## perrierite-type Sr4Ti5Si4O22 (No. 12)
r2SCAN meta-GGA results
static permittivity: 20.7

## MgCrO4·5H2O (P-1)
r2SCAN and r2SCAN+rVV10 results
static permittivity: 5.8